First-principles data

Within SevenNet-0 (machine-learned potential), cubic Sc4ZrTi3Co8 (Pm-3m) is found to have a volume of the unit cell of 234.9 Å³ and a number of atoms in the cell of 16. rhombohedral Ta4S9 (R3m) was studied in r2SCAN+rVV10, where its volume of the unit cell (hexagonal axes, Z = 3) equals 882.6 Å³. Within PET-OMAD-S (machine-learned potential), orthorhombic MoWO4 (Cmmm) is found to have a volume of the unit cell of 130.9 Å³ and a number of atoms in the cell of 12. tetragonal KAuSe2 (P4/mbm) was studied in HSE06, where its volume of the unit cell equals 229.6 Å³ and its number of formula units Z equals 2. Within GFN1-xTB (tight binding), cubic Rh7Sn (Fm-3m) is found to have a volume of the unit cell (32 atoms) of 446.5 Å³. Within PET-OMat-S (machine-learned potential), tetragonal CuIn2PS2 (I-4m2) is found to have a volume of the unit cell of 278.9 Å³ and a number of atoms in the cell of 12. trigonal CaBiAsO6 (P312) was studied in BEEF-vdW, where its volume of the unit cell (9 atoms) equals 124.5 Å³. monoclinic LaTa2NbN6 (P21/c) was studied in r2SCAN+rVV10, where its volume of the unit cell equals 1035 Å³ and its number of formula units Z equals 8. Within HSE06, tetragonal CaMg2Cd3 (P4/mmm) is found to have a volume of the unit cell of 142.1 Å³, a number of formula units Z of 1 and a volume per atom of 23.68 Å³. MgSe (Pnma) was studied in r2SCAN, where its volume of the unit cell (Z = 4) equals 215.2 Å³ and its volume per atom equals 26.90 Å³. MnSnO4 (Cmmm) was studied in r2SCAN+U, where its volume of the unit cell (12 atoms) equals 128.4 Å³. Within SevenNet-0 (machine-learned potential), BaSrZrRuO6 (Pmmm) is found to have a volume of the unit cell of 140.6 Å³ and a number of formula units Z of 1. Within r2SCAN, trigonal YCuSe2 (P3m1) is found to have a volume of the unit cell of 92.32 Å³ and a number of formula units Z of 1. Within PET-MAD-S 1.6+D3(BJ) (machine-learned potential), trigonal Al8Te4Se3S (P3m1) is found to have a volume of the unit cell of 439.9 Å³, a number of formula units Z of 1 and a volume per atom of 27.49 Å³. Within r2SCANh, monoclinic Cu4ZnS3 (C2) is found to have a volume of the unit cell of 256.6 Å³ and a number of formula units Z of 2. monoclinic Ga8O11 (P21/m) was studied in r2SCAN, where its volume of the unit cell (76 atoms) equals 823.8 Å³. rhombohedral Mg3IrO6 (R-3) was studied in r2SCAN, where its volume of the unit cell (hexagonal axes, 60 atoms) equals 645.8 Å³. Within PET-OMat-S (machine-learned potential), tetragonal NiAl4Ge (P4/mmm) is found to have a volume of the unit cell of 102.2 Å³ and a number of formula units Z of 1. orthorhombic SrAg2Au3 (Cmcm) was studied in r2SCAN, where its volume of the unit cell (Z = 4) equals 544.1 Å³ and its volume per atom equals 22.67 Å³. Within PET-MAD-S 1.6 (machine-learned potential), orthorhombic Sc4Bi3Te (Cmmm) is found to have a volume of the unit cell (Z = 2) of 430.2 Å³. rhombohedral Fe3Sn (R-3m) was studied in r2SCAN, where its volume of the unit cell (hexagonal axes) equals 507.6 Å³ and its number of atoms in the cell equals 36. Within PBEsol, MgZn2Se2Te (P3m1) is found to have a volume of the unit cell of 153.5 Å³, a number of atoms in the cell of 6 and a volume per atom of 25.58 Å³. hexagonal ZrSe (P-62m) was studied in MACE-MPA-0 (machine-learned potential), where its volume of the unit cell (6 atoms) equals 137.0 Å³ and its volume per atom equals 22.83 Å³. hexagonal LaPt5 (P6/mmm) was studied in PET-MAD-S 1.6 (machine-learned potential), where its volume of the unit cell (Z = 1) equals 112.0 Å³ and its volume per atom equals 18.67 Å³. Within HISS, monoclinic AuCuGa2Te2Se2 (C2) is found to have a volume of the unit cell of 408.3 Å³, a number of formula units Z of 2 and a volume per atom of 25.52 Å³. Within HSE06, LiLuO2 (Pnma) is found to have a volume of the unit cell (Z = 4) of 187.8 Å³ and a volume per atom of 11.74 Å³. B20 MnSi (P213) was studied in r2SCAN, where its volume of the unit cell equals 94.59 Å³ and its number of atoms in the cell equals 8. Within PET-OMAD-S+D3(BJ) (machine-learned potential), trigonal CdZn7S8 (P3m1) is found to have a volume of the unit cell (16 atoms) of 308.8 Å³. Within PBE, tetragonal Sc2InN3 (I4/mmm) is found to have a volume of the unit cell of 145.2 Å³ and a number of atoms in the cell of 12. Within MACE-MPA-0+D3(BJ) (machine-learned potential), trigonal GeSi3O8 (P312) is found to have a volume of the unit cell of 389.6 Å³ and a number of atoms in the cell of 24. Within r2SCAN, orthorhombic Y3GeTe2 (Immm) is found to have a volume of the unit cell (Z = 2) of 338.9 Å³. Within r2SCAN+U+rVV10, triclinic BiTiSiO5 (P-1) is found to have a volume of the unit cell of 870.4 Å³, a number of atoms in the cell of 64 and a volume per atom of 13.60 Å³.